With r2SCAN, we obtain for LaLuAg2Cu2Zn6 (space group Imm2) (+0.8% biaxial strain in the (010) plane) a lowest optical phonon at the zone centre (negative if imaginary) of 51.87 cm⁻¹.
Calculations on Hf2TaMn3 (space group P4/mmm) with r2SCAN yield a volume of 15.5 Å³ per atom.
Calculations on Pt6CoFe (space group Fm-3m) (1 + 1 superlattice) with rVV10 yield a volume of 15.2 Å³ per atom.
With HSE06, we obtain for an Al_Zn center in Ga2ZnO4 (space group Imma) a transition level above valence band (+1/0) of 3.34 eV and a transition level below conduction band (+1/0) of 0.03 eV.
With r2SCAN, we obtain for La8Zn2Sn (space group C2/m) an elastic constant (C44) of 18.3 GPa, an elastic constant (C55) of 12.1 GPa, an elastic constant (C66) of 23.5 GPa, an elastic constant (C15) of -1.7 GPa, an elastic constant (C25) of 1.0 GPa and an elastic constant (C35) of -0.7 GPa.
Calculations on Au3KCs2Br6 (space group C2/m) with PBEsol yield a highest zone-centre vibration of the computed cell of 254.5 cm⁻¹ and an energy of mixing from KAuBr2 and CsAuBr2 in the R-3m structure of 0.914 meV/atom.
With r2SCAN, we obtain for IrCo3 (space group Pm-3m) a net moment of 1.75 μB per atom.
With HSE06+SOC, we obtain for p-type carriers in alpha-Zr2N2S a Seebeck coefficient at 600 K (doping 1e+18 per cm³) of 491 μV/K, a Seebeck coefficient at 600 K (doping 1e+19 per cm³) of 297 μV/K, a Seebeck coefficient at 600 K (doping 1e+20 per cm³) of 130 μV/K and a Seebeck coefficient at 600 K (doping 1e+21 per cm³) of 50 μV/K.
With HSE06, we obtain for GeSbS3 (space group R-3) a calculated band gap of 1.80 eV.
Calculations on Pu2Br8F (space group C2/m) with r2SCAN+rVV10 yield a site moments (Pu) of 3.68 μB.
With r2SCAN, we obtain for Ta6MoPt (space group I4/mmm) a reflectance (450 nm) of 55 %, a reflectance (550 nm) of 58 %, a reflectance (633 nm) of 60 % and a reflectance (650 nm) of 60 %.
With r2SCAN, we obtain for Pt2ErSi2 (space group I4/mmm) a reflectance (450 nm) of 44 %, a reflectance (550 nm) of 50 %, a reflectance (633 nm) of 53 % and a reflectance (650 nm) of 56 %.